Q: What does r2SCAN+rVV10 give for K2UPuTe4 (P2/m)?
A: The transport spin polarisation is 100 %.

Q: What does r2SCAN meta-GGA give for SrEuZn2O2S2 (P3m1)?
A: The transport spin polarisation is 10 %.

Q: What does r2SCAN meta-GGA give for LiBa4Y2Cu5O14 (Fmm2)?
A: The transport spin polarisation is 2 %.

Q: What does r2SCAN+rVV10 give for PuICl (P3m1)?
A: The transport spin polarisation is 100 %.

Task: estimate the r2SCAN+U+rVV10 result for RbK2Cu2Cl6 (C2/m).
Answer: transport spin polarisation -100 %

Task: estimate the r2SCAN+U+rVV10 result for CuAmBr6 (C2/m).
Answer: transport spin polarisation 100 %

Q: What does r2SCAN meta-GGA give for Rb2BaZn3F12 (R-3m)?
A: The transport spin polarisation is -100 %.